Calculations on MgRuGe (space group I4mm) (temperature: 300) with Boltzmann equation in PET-MAD, on a structure that the potential relaxed and DFT didn't yield a coherence fraction κ_C/κ_L at 300 K (MLIP, BTE) of 0.91 %, a MLIP-BTE ratio of four-phonon to total scattering for heat-conducting modes at T = 300 K of 5.1 %, a mean free path above which phonons carry half of the heat at 300 K (Boltzmann transport, machine-learned potential) of 15.9 nm, a lattice thermal conductivity κ_a at 300 K (Boltzmann transport, ML potential) of 11.48 W m-1 K-1, a b-axis lattice thermal conductivity at 300 K (machine-learned interatomic potential, phonon BTE) of 11.48 W m-1 K-1 and a c-axis κ_lat at 300 K from Boltzmann transport with a machine-learned force field of 5.27 W m-1 K-1.